| Formula | Space group | Theory | Result |
|---|---|---|---|
| β-cristobalite SiO2 | I-42d | SCAN+rVV10 | volume of the unit cell (Z = 4) 175.7 Å³; volume per atom 14.64 Å³ |
| Sr3SeTe2 | P-3m1 | DFT-LDA | volume of the conventional unit cell (Z = 1) 196.4 Å³ |
| InNi2Sb | Immm | DFT (PBE) | volume of the unit cell 132.1 Å³; number of formula units Z 2; volume per atom 16.51 Å³ |
| HgCd3Se2STe | Cm | PET-MAD-S 1.6 (machine-learned potential) | cell volume V 473.1 Å³; number of formula units Z 2; volume per atom 29.57 Å³ |
| HgPb4S4Se | Cm | DFT (PBEsol) | unit-cell volume 522.0 Å³; number of atoms in the cell 20; volume per atom 26.10 Å³ |
| PbSnTe2 | R-3m | DFT (PBE) | cell volume V (hexagonal axes) 408.4 Å³; number of formula units Z 3; volume per atom 34.04 Å³ |
| CdBa3Ge2O8 | P-3m1 | DFT (r2SCAN) | unit cell volume (Z = 1) 222.5 Å³ |
| Mo2Ag3CuTe8 | F222 | rev-vdW-DF2 | volume of the unit cell 1723 Å³; number of atoms in the cell 56 |
| Sn4S2SeTe | R3m | MACE-MPA-0 (machine-learned potential) | conventional cell volume (hexagonal axes) 661.2 Å³; number of atoms in the cell 24; volume per atom 27.55 Å³ |
| Mg3Hg2Se4Te | Imm2 | MACE-MPA-0 (machine-learned potential) | volume of the unit cell 599.1 Å³; number of formula units Z 2 |
| TlAgS2 | C2/m | r2SCAN-L | cell volume V (Z = 2) 167.7 Å³; volume per atom 20.96 Å³ |
| NbBiCa2O6 | C2/m | DFT (r2SCAN) | conventional cell volume 279.2 Å³; number of formula units Z 2; volume per atom 13.96 Å³ |
| TiBaS3 | P63/mmc | DFT-LDA | unit cell volume 210.7 Å³; number of formula units Z 2 |
| PtCo4Fe4 | Imm2 | EAM (force field) | cell volume V 206.7 Å³; number of formula units Z 2; volume per atom 11.48 Å³ |
| Na2Ag2SeTe | P4mm | DFT (PBEsol) | cell volume V (6 atoms) 137.7 Å³ |
| AuAgK2 | Amm2 | DFT (r2SCAN) | cell volume (8 atoms) 269.0 Å³ |